Bi2 Si1 Th3 [P-3m1]; r²SCAN; total magnetic moment 0.00 μB per formula unit